Computed values

crystal	symmetry	case	theory	remark	result
Mn3InC	Pm-3m	-	r2SCAN	-	average volume per atom 13.6 Å3/atom
ZnPd7P2	I4/mmm, no. 139	-	r2SCAN	-	width of the hyperbolic frequency range 0.00 eV; avg. Im ε_inter for λ from 800 to 2500 nm 31
Ho2CaS4	Pnma, no. 62	-	r2SCAN	-	splitting of the top two valence bands 0.10 eV
YFeO3	P63cm	-	r2SCAN+U	-	shear modulus 76 GPa; E 198 GPa
AgPd8Ba3	R3m, no. 160	-	r2SCAN	-	average volume per atom 20.5 Å3/atom
PtTiCa2O6	I4/m, no. 87	-	PBEsol	doubtful	electron band mass 0.43 mₑ
Co2Ge3	C2/c, no. 15	-	r2SCAN	-	D_calc 7.61 g/cm³; formation energy with respect to competing phases 99 meV per atom; cohesive energy of the solid 4.20 eV atom⁻¹; DOS(E_F) 0.34 per eV per atom
Co2La8C	C2/m, no. 12	-	r2SCAN	-	ω_p 1.90 eV; √⟨v_F²⟩ 2.28 ×10⁵ m/s; resistivity–mean free path product (ρλ) 33.3 ×10⁻¹⁶ Ω m²; smallest principal plasma frequency 1.51 eV; maximum plasma energy ħω_p 2.27 eV; electrical resistivity times electron mean free path (ρ·λ) for transport along the best axis 25.3 ×10⁻¹⁶ Ω m²
CdHg4Se5	I-4m2, no. 119	-	r2SCAN+rVV10	-	D_calc 7.53 g/cm³; formation energy with respect to competing phases 22 meV per atom; cohesive energy of the solid 2.11 eV atom⁻¹
Bi2Sc3	R-3m, no. 166	-	HSE06	-	electronic density of states near the Fermi level (within about 0.2 eV) 0.825 states/eV per atom
alpha-Nd2S3	-	-	r2SCAN	-	mean Bader effective charge Q_B of Nd 1.96 e; mean Bader effective charge Q_B of S -1.30 e
Pt2B	P63/mmc, no. 194	Li replacing Pt, Li doping level: 25%	r2SCAN+SOC	-	electronic density of states near the Fermi level (within about 0.4 eV) 0.388 states/eV per atom
FeCuYBaO5	P4mm, no. 99	-	r2SCAN+U	-	C11 272 GPa; C12 162 GPa; C13 71.0 GPa; C33 115 GPa; C44 53.7 GPa; C66 127 GPa
AlIn4NSb4	R3m, no. 160	-	r2SCAN	-	electronic density of states near the Fermi level (within about 0.2 eV) 0.140 states/eV per atom
GaGeTe	R-3m, no. 166	-	r2SCAN+rVV10	-	average volume per atom 27.7 Å3/atom
Ag2Sr3	R-3, no. 148	-	r2SCAN	-	B_0 22 GPa
monolayer tungsten disulfide/cobalt(10-10)	-	-	r2SCAN+rVV10	-	unrelaxed work of adhesion 1.109 J m⁻²; out-of-plane spacing between the 2D layer and the electrode 2.092 angstrom; work function Φ of the contact 4.835 eV; shift of the vacuum level caused by the 2D overlayer -0.312 eV
Cd4Te3S (010) surface	Pmn21, no. 31	terminated by Cd2Te2 over CdS	r2SCAN+rVV10	-	position of filled surface states above the valence band edge 0.13 eV; isotropic surface stress f (tensile positive) 0.3 N/m
ZnGeF4	C2/c, no. 15	-	r2SCAN+rVV10	-	energy above the convex hull 136 meV per atom; cohesive energy of the solid 3.86 eV atom⁻¹; D_calc 4.35 g/cm³
Fm-3m NaI(110) on P-4m2 InGaSb2(100) [zincblende (110)], fit 2	-	-	r2SCAN+rVV10 with HSE06 band edges	-	valence band step from InGaSb2 to NaI -2.34 eV; conduction band step from InGaSb2 to NaI 2.01 eV
Rh4SmB4	P42/nmc, no. 137	-	r2SCAN	-	imaginary relative permittivity (2nk) at 633 nm 19
NiAs-type SnCu	P63/mmc	+2% biaxial strain in the (0001) plane	r2SCAN	-	lattice strain Δd/d_0 of the (0001) planes -1.207 %
NiSc3C4	Immm, no. 71	-	r2SCAN	-	ħω_max 130 meV
TlTaP2O8	P-3m1, no. 164	-	HSE06	-	calculated min. direct gap 4.84 eV; bandgap calculated with spin–orbit coupling (SOC) 4.48 eV; calculated lowest direct energy gap with spin–orbit effects 4.82 eV